Calculated properties

GdHO in F-43m / DFT-r2SCAN / unit cell volume 154.6 Å³ / number of formula units Z 4
fcc gold / revTPSS / unit cell volume (4 atoms) 67.92 Å³
defect pyrochlore RbNiCrF₆ in Imma, No. 74 / PBE+U / cell volume V 560.9 Å³ / number of formula units Z 4
K2PtH4 in I4/mmm / DFT-PBE / unit cell volume (Z = 2) 265.2 Å³
GaTeBr in Pmn2₁, No. 31 / HSE06+D3 / unit cell volume (Z = 2) 184.4 Å³
MgSn₃Br₈ in C222, No. 21 / r²SCAN+rVV10 / unit-cell volume 799.9 Å³ / number of atoms in the cell 24
Zr₂Te₃Cl₈ in C2, No. 5 / HSE06+D3 / cell volume (Z = 2) 797.2 Å³
Ti₂MoS₄Se₂ in P6̄m2, No. 187 / r²SCAN+D3(BJ) / cell volume V (9 atoms) 180.5 Å³
WCo₂Al in Fm3̄m, No. 225 / DFT-PBEsol / cell volume V 197.7 Å³ / number of atoms in the cell 16 / volume per atom 12.36 Å³
TlHgCl3 in Pnma / DFT-PBEsol / conventional cell volume 544.2 Å³ / number of formula units Z 4
Mg₂SbBr in P6̄m2, No. 187 / PET-OMat-S (machine-learned potential) / unit-cell volume (Z = 1) 122.6 Å³
Cu2InBTe2Se2 in P1 / HISS / cell volume (Z = 1) 184.5 Å³
BaMgTe₂ in R3̄m, No. 166 / r²SCAN+rVV10 / conventional cell volume (hexagonal axes) 406.7 Å³ / number of atoms in the cell 12
Fe₇Co₅Ni₂ in Cmmm, No. 65 / PET-OMat-S (machine-learned potential) / unit cell volume (Z = 2) 321.2 Å³
SrSn4 in Cmcm / DFT-PBEsol / volume of the conventional unit cell (Z = 4) 556.8 Å³
CaLaAuGa in F-43m / vdW-DF-C09 / cell volume 391.1 Å³ / number of formula units Z 4 / volume per atom 24.45 Å³